First-principles data

We ran r2SCAN meta-GGA on Zn$_{15}$Cu$_{2}$Hf$_{2}$ (#166) and found that its ε′(633 nm) is 2.1 and its imaginary part of the dielectric function at 633 nm is 23. We ran r2SCAN meta-GGA on smithsonite (ZnCO$_{3}$) (#167) (300 K) and found that its frequency at 50% cumulative lattice thermal conductivity for 100 nm grains is 104 cm^-1 and its frequency at 90% cumulative lattice thermal conductivity for 100 nm grains is 256 cm^-1. We ran r2SCAN meta-GGA on CsCl-type OsSi and found that its osmium 5d density of states at the Fermi energy per eV per osmium atom is 0.11 and its silicon 3p density of states at the Fermi energy per eV per silicon atom is 0.042. When a (001) slab of HgRb$_{2}$GeSe$_{4}$ (#121) (film thickness 6.9 Å) is calculated with DFT-LDA (remark: doubtful: it includes the strain energy of another functional's geometry), the surface energy per unit area is 0.69 J/m². We ran r2SCAN+rVV10 on a TaSb$_{2}$(001)/As$_{2}$S$_{3}$(010) junction and found that its shortest film–substrate distance is 2.32 Å and its interfacial dipole is -1.11 eV. We ran SevenNet-0 (machine-learned potential) on Al$_{4}$NiRh$_{3}$ (#123) (remark: without LO-TO splitting) and found that its top zone-centre optical mode is 365 cm^-1. When Tl$_{2}$Pd (#140) is calculated with r2SCAN meta-GGA, the electronic density of states N(E$_{F}$) with SO coupling is 0.42 per eV per atom. We ran PET-OMat-S (machine-learned potential) on Pb2GeMgTe4 (Cmmm) and found that its Hill shear modulus is 21.57 GPa, its Young's modulus E in the Hill approximation is 55.25 GPa, its Voigt-Reuss-Hill Poisson ratio ν$_{VRH}$ is 0.281, its polycrystalline longitudinal sound velocity is 3.252 km s⁻¹, its transverse elastic wave velocity in the polycrystal is 1.795 km s⁻¹ and its elastic-constant Debye temperature T$_{D}$ is 188.2 K. We ran r2SCAN meta-GGA on Sn$_{2}$Ga$_{3}$Ca$_{3}$O$_{12}$ (#230) (remark: metallic, and in good metals electrons carry most of the heat) and found that its bulk/shear modulus ratio is 2.55, its longitudinal speed of sound is 6.24 km s⁻¹, its transverse elastic wave velocity v$_{t}$ is 3.17 km s⁻¹, its average elastic wave velocity v$_{m}$ is 3.55 km s⁻¹, its θ$_{Debye}$ is 456 K and its minimum lattice thermal conductivity κ$_{min}$ is 1.3 W m-1 K-1. We ran r2SCAN with HSE06 band edges on crystalline Zr$_{3}$TaN$_{4}$/a-Al$_{2}$O$_{3}$ (remark: a learned potential made the glass; doubtful) and found that its p-type Schottky barrier is 3.34 eV. We ran GGA-PBEsol on HgMg$_{6}$S$_{6}$Se (#160) and found that its elastic-constant Debye temperature T$_{D}$ is 274.5 K. When the Hf–CdSe(0001) interface is calculated with r2SCAN meta-GGA, the interface energy per unit area is -0.763 J/m². When ZnMg$_{11}$Sr (#12) is calculated with r2SCAN meta-GGA, the V/N is 23.8 A^3/atom. We ran r2SCAN meta-GGA on Hf2Ni3Al5 (Cmc21) and found that its E$_{f}$ is -0.61 eV/atom. We ran GGA-PBEsol on B2 InYb (remark: doubtful: the average over energy may be far from the value at the Fermi level itself, and can even change the other way) and found that its density of states within about 0.4 eV of the Fermi energy is 5.258 states/eV per atom. We ran r2SCAN meta-GGA on CdCu$_{2}$SiTe$_{2}$S$_{2}$ (#5) and found that its net magnetization is 0.00 μB/atom. We ran r2SCAN meta-GGA on HgSr$_{2}$AsSb (#36) and found that its V/N is 31.4 A^3/atom. When Np$_{2}$AsH$_{2}$Se (#164) is calculated with r2SCAN meta-GGA, the E$_{f}$ is -1.21 eV/atom. When ErLiO$_{2}$ (#14) is calculated with r2SCAN meta-GGA, the square root of the a-axis mean-square displacement of O at 298 K is 0.081 Å, the rms displacement of O along the b axis at 298 K is 0.078 Å and the 298 K rms displacement ⟨u_c²⟩^(1/2) of oxygen atoms is 0.087 Å. When NbTiSr$_{2}$O$_{6}$ (#87) is calculated with r2SCAN+rVV10, the density of states within about 0.2 eV of the Fermi energy is 0.218 states/eV per atom. We ran r2SCAN meta-GGA on Mn$_{4}$LaSi$_{2}$ (#65) and found that its lanthanum 5d density of states at the Fermi energy per eV per lanthanum atom is 0.83, its lanthanum 4f density of states at the Fermi energy per eV per lanthanum atom is 0.059, its manganese 3d density of states at the Fermi energy per eV per manganese atom is 0.46 and its silicon 3p density of states at the Fermi energy per eV per silicon atom is 0.15. We ran r2SCAN meta-GGA on Ti$_{3}$Na$_{2}$O$_{7}$ (#11) and found that its stiffness matrix element C$_{44}$ is 56.0 GPa, its stiffness matrix element C$_{55}$ is 46.6 GPa, its stiffness matrix element C$_{66}$ is 36.7 GPa, its stiffness matrix element C$_{15}$ is 5.6 GPa, its stiffness matrix element C$_{25}$ is 2.2 GPa and its stiffness matrix element C$_{35}$ is -19.8 GPa. When spinel Cr$_{2}$FeO$_{4}$ is calculated with PBE+D3 (remark: D3 may have made this false), the C33 is 244 GPa, the C44 is 71.5 GPa and the C66 is 71.5 GPa. Measurements on it find a C44 of 116.7 GPa (chromite, single crystal, 298 K). We ran r2SCAN+rVV10 on ZrTe (P4/nmm) and found that its K$_{0}$ is 53 GPa.